| crystal | space group | method | result |
|---|---|---|---|
| YHfZr3AlN2 | P3m1 | DFT (PBEsol) | conventional cell volume 139.3 Å³; number of formula units Z 1 |
| SrCr2O4 | Pnma | r2SCAN+U | conventional cell volume (Z = 4) 307.2 Å³ |
| trigonal SrLaAg₂Sb₂ | P3̄m1 | PET-MAD-S 1.6 (machine-learned potential) | conventional cell volume 166.9 Å³; number of formula units Z 1 |
| orpiment (arsenious sulfide) | - | rev-vdW-DF2 | conventional cell volume 453.4 Å³; number of atoms in the cell 20; volume per atom 22.67 Å³ |
| Sc2MgBi | P4/mmm | DFT (r2SCAN) | conventional cell volume (4 atoms) 95.16 Å³ |
| BaBi2O4 | C2/m | DFT (r2SCAN) | conventional cell volume 602.6 Å³; number of atoms in the cell 28; volume per atom 21.52 Å³ |
| rhombohedral ScIr₂Ga₄ | R3̄m | hybrid DFT (HSE06) | conventional cell volume (hexagonal axes, 21 atoms) 336.6 Å³ |
| orthorhombic NiRh₂ | Pnma | DFT (r2SCAN) | conventional cell volume 154.9 Å³; number of atoms in the cell 12 |
| tetragonal Co₄Pd₄PtRu₄ | I4/m | PET-OMat-S (machine-learned potential) | conventional cell volume (26 atoms) 354.7 Å³ |
| YInSe2 | R-3m | r2SCAN+rVV10 | conventional cell volume (hexagonal axes) 336.2 Å³; number of atoms in the cell 12 |
| tetragonal CaPb₄Te₄Se | I4/m | hybrid DFT (HSE06) | conventional cell volume 663.7 Å³; number of formula units Z 2; volume per atom 33.19 Å³ |
| La2AlTe | P4/mmm | DFT (PBEsol) | conventional cell volume 128.0 Å³; number of formula units Z 1 |
| tetragonal YBi₂O₄Cl | P4/mmm | r2SCAN+rVV10 | conventional cell volume (Z = 1) 131.4 Å³ |
| monoclinic CdSnSTe | P2₁/m | WC | conventional cell volume 203.4 Å³; number of formula units Z 2 |
| chalcopyrite CuGaS2 | I-42d | DFT (r2SCAN) | conventional cell volume (Z = 4) 297.5 Å³ |
| alpha-titanium | - | MEAM (force field) | conventional cell volume (2 atoms) 35.22 Å³ |
| monoclinic Re₂S₂SeTe | Pm | rVV10 | conventional cell volume (6 atoms) 127.0 Å³ |
| orthorhombic RbAlS₂ | Ama2 | DFT (PBEsol) | conventional cell volume 495.3 Å³; number of atoms in the cell 16 |
| monoclinic Ga₅NPAs₃ | Cm | r2SCAN0+SOC | conventional cell volume (Z = 2) 384.4 Å³; volume per atom 19.22 Å³ |
| cubic CuRu₂P₂I₂ | F4̄3m | DFT (PBE) | conventional cell volume (56 atoms) 1199 Å³; volume per atom 21.42 Å³ |
| monoclinic Pd₇Se₂ | P2₁/c | DFT (r2SCAN) | conventional cell volume 284.6 Å³; number of formula units Z 2 |
| cubic aluminium | Im3̄m | DFT (r2SCAN) | conventional cell volume (2 atoms) 32.29 Å³ |
| MgZn2S3 | P3m1 | r2SCAN-L | conventional cell volume 123.3 Å³; number of atoms in the cell 6 |
| wurtzite boron monophosphide | P6₃mc | DFT (r2SCAN) | conventional cell volume (4 atoms) 46.55 Å³ |